Calculated properties

At the GGA-PBE level, tetragonal AsB$_2$N (P$\bar{4}$m2, tetragonal) shows a conventional cell volume of 38.75 Å³ and a number of atoms in the cell of 4.
At the optB86b-vdW level, fluorite CdF2 (Fm-3m) shows a conventional cell volume of 159.0 Å³ and a number of atoms in the cell of 12.
According to GGA-PBE, monoclinic AuPd$_3$Sn$_4$ (C2/m, monoclinic) has a conventional cell volume of 341.6 Å³ and a number of atoms in the cell of 16.
At the DFT-LDA level, Ir2ZnGe (P4/mmm) shows a conventional cell volume (4 atoms) of 53.81 Å³.
At the GGA-PBEsol level, Ge3SeTe2 (Pmmn) shows a conventional cell volume (Z = 2) of 295.1 Å³.
At the r²SCAN level, orthorhombic GaMoSi (Fdd2, orthorhombic) shows a conventional cell volume (24 atoms) of 342.2 Å³ and a volume per atom of 14.26 Å³.
At the r²SCAN level, triclinic Mn$_3$MoS$_6$ (P$\bar{1}$, triclinic) shows a conventional cell volume of 180.6 Å³, a number of formula units Z of 1 and a volume per atom of 18.06 Å³.
According to GGA-PBEsol, rhombohedral C$_2$Cr$_3$N$_5$Zr$_4$ (R3m, rhombohedral) has a conventional cell volume (hexagonal axes) of 440.2 Å³ and a number of atoms in the cell of 42.
According to r²SCAN, YCuIn (P-62m) has a conventional cell volume (9 atoms) of 188.4 Å³ and a volume per atom of 20.94 Å³.
According to PET-OMat-S (machine-learned potential), monoclinic C$_2$PbSi$_7$ (Cm, monoclinic) has a conventional cell volume (Z = 2) of 352.2 Å³.
According to r²SCAN, tetragonal ZrO(SO$_4$) (zirconyl sulfate) (P4/nmm, tetragonal) has a conventional cell volume of 180.2 Å³ and a number of atoms in the cell of 14.
At the r²SCAN level, GaAl2N3 (I4/mmm) shows a conventional cell volume (12 atoms) of 103.7 Å³ and a volume per atom of 8.639 Å³.